Calculated properties

| Compound | Space group | System | Functional | Median mean free path of heat carriers [nm] | Median phonon group velocity (heat-carrying modes) [km s⁻¹] | Median heat-carrier lifetime [ps] |
|---|---|---|---|---|---|---|
| Ba3ZnRu2O9 | P-3m1 | at 300 K | r2SCAN | 21 | 2.9 | 6.2 |
| SrCaZnSb2 | Cmc21 | at 300 K | r2SCAN+rVV10 | 15 | 1.8 | 8.3 |
| monoclinic CdSbP | #5 | at 300 K | r2SCAN+rVV10 | 56 | 1.9 | 27 |
| MnCrVSe4 | Cm | at 600 K | r2SCAN | 9.5 | 2.3 | 4.0 |
| SrMnSbF | P4/nmm | at 300 K | r2SCAN | 21 | 2.0 | 11 |
| Li8PtO6 | R-3 | at 300 K | r2SCAN | 27 | 3.7 | 6.5 |
| LiCaUF8 | I-4, No. 82 | at T = 300 K | r2SCAN+U | 22 | 2.2 | 8.0 |
| rhombohedral manganese scandium tin oxide MnSc$_{2}$SnO$_{6}$ | #146 | at 600 K | r2SCAN+U | 31 | 3.6 | 6.4 |
| orthorhombic hafnium zirconium nitride Hf$_{2}$ZrN$_{4}$ | #63 | at 600 K | r2SCAN | 6.5 | 2.9 | 2.5 |
| triclinic Gd$_{2}$MoO$_{3}$(SeO$_{3}$)$_{3}$ | #2 | at 600 K | r2SCAN | 20 | 2.6 | 6.7 |
| monoclinic manganese tin selenide MnSnSe$_{4}$ | #10 | at 600 K | r2SCAN+rVV10 | 30 | 2.3 | 11 |
| rhombohedral SrGe(BO$_{3}$)$_{2}$ | #148 | at 600 K | r2SCAN | 19 | 3.7 | 4.9 |
| ZnCr5S8 | I-4m2 | at 300 K | r2SCAN | 110 | 3.2 | 30 |
| C54 titanium disilicide | - | at 600 K | r2SCAN | 16 | 4.0 | 4.0 |
| BaZrTeO6 | P-31c | at 300 K | r2SCAN | 18 | 2.4 | 8.1 |
| tetragonal MgCdGe$_{2}$P$_{4}$ | #82 | at 600 K | r2SCAN | 120 | 2.7 | 37 |
| monoclinic CsAuPSeS$_{2}$ | #12 | at 300 K | r2SCAN+rVV10 | 20 | 1.5 | 11 |
| orthorhombic cadmium platinum oxide CdPt$_{3}$O$_{6}$ | #65 | at 600 K | r2SCAN | 71 | 2.7 | 21 |
| rhombohedral Mg$_{3}$V$_{2}$O$_{8}$ (magnesium orthovanadate) | #166 | at 600 K | r2SCAN | 13 | 4.1 | 3.0 |
| rhombohedral barium ruthenium oxide Ba$_{3}$Ru$_{2}$O$_{9}$ | #167 | at 300 K | r2SCAN | 20 | 2.2 | 7.9 |
| rhombohedral mercury cadmium sulfide HgCdS$_{2}$ | #160 | at 300 K | r2SCAN+rVV10 | 7.4 | 1.4 | 4.9 |
| double perovskite Mn$_{2}$CrSbO$_{6}$ | - | at 600 K | r2SCAN+U | 15 | 3.5 | 3.6 |
| Li2Co(SO4)2 | P21/c | at 600 K | r2SCAN+U | 6.1 | 2.9 | 1.8 |
| La2MnGaO6 | P21/c | at 600 K | r2SCAN+U | 16 | 3.0 | 4.8 |